{"formula": "tetragonal hafnium germanate (HfGeO4)", "sg": "#141", "xc": "r²SCAN", "lowest optical phonon at the zone centre (negative if imaginary) [cm⁻¹]": 115.1, "mean linear thermal expansion coefficient at 300 K [10⁻⁶/K]": 2.602, "mean Grüneisen parameter at 300 K": 0.668, "heat capacity at constant pressure at 300 K [J/(mol K)]": 108.96, "entropy at 298.15 K [J/(mol K)]": 107.28}
{"formula": "orthorhombic strontium zinc oxide Sr4ZnO5", "sg": "#29", "xc": "PET-MAD, harmonic, at constant volume, on a structure that the potential relaxed and DFT didn't", "harmonic heat capacity at 298 K by a learned potential [J/(mol K)]": 219}
{"formula": "Ba2Mg4AgSn3", "sg": "P-4m2", "xc": "r²SCAN", "energy above hull [meV/atom]": 52, "cohesive energy [eV/atom]": 2.85, "states at Fermi level [per eV per atom]": 0.39, "unenhanced Sommerfeld coefficient [mJ/(mol K²)]": 9.1, "density [g/cm³]": 4.84, "formation energy with spin-orbit coupling [eV/atom]": -0.491}
{"formula": "Co40B34Fe26 glass", "xc": "r²SCAN", "remark": "a learned potential made the glass", "vibrational entropy at 300 K [k_B per atom]": 2.61, "zero-point energy [meV/atom]": 58.4}